Calculated properties

* SnHgAg2Se4 [No. 121]: MS1 formation energy -0.22 eV atom⁻¹
* AlPt6Mg [No. 123]: HSE06 formation energy -0.76 eV atom⁻¹